Computed values

compound  symmetry  method  result
rhombohedral lead aluminum zirconium oxide (PbAl2ZrO6)  #155  r²SCAN  volume of the unit cell (hexagonal axes) 314.0 Å³; number of formula units Z 3
tetragonal intermetallic PtNi2Pb  #119  MACE-MPA-0 (machine-learned potential)  volume of the unit cell (Z = 2) 121.3 Å³
Ru5Pt  P-6m2  PBEsol  volume of the unit cell 81.74 Å³; number of atoms in the cell 6
InGa3Al2Te6  Cm  HSE06+D3  volume of the unit cell 767.4 Å³; number of atoms in the cell 24